Computed values

hcp Cd in P63/mmc, +1.6% uniaxial strain along [0001], other dimensions held
functional: DFT-PBEsol
average distance from each atom to its closest neighbor: 2.937 Å
shortest Cd nearest-neighbour distance: 2.937 Å
distance from Cd to its farthest first-shell neighbor: 3.332 Å

TiTe in P63/mmc
functional: r2SCAN+rVV10
D_calc: 6.42 g/cm^3
energy above the lowest-energy combination of other phases: 47 meV per atom
energy of cohesion: 4.49 eV/atom
total DOS at the Fermi energy: 0.42 per eV per atom